Simulation summary

Formula	Space group	Theory	Result
Ce3HfO7	Cmcm	r²SCAN+U	magnetic moment 2.00 μB/formula unit
Zn4MgO5	I4/m	r²SCAN+rVV10	magnetic moment per formula unit 0.00 μB